DFT results

When Mg6SiO8 (space group Fm-3m) is calculated with r2SCANh, the unit cell volume is 568.2 Å³ and the number of atoms in the cell is 60. We ran DFT (PBEsol) on CsRhTe2 (space group R-3m) and found that its unit cell volume (hexagonal axes) is 357.3 Å³ and its number of atoms in the cell is 12. When Cs2Sn2BrCl5 (space group Cm) is calculated with PET-MAD-S 1.6 (machine-learned potential), the unit cell volume is 689.2 Å³, the number of formula units Z is 2 and the volume per atom is 34.46 Å³. We ran DFT (PBE) on Rb6InAlO6 (space group Cm) and found that its unit cell volume is 612.3 Å³ and its number of formula units Z is 2.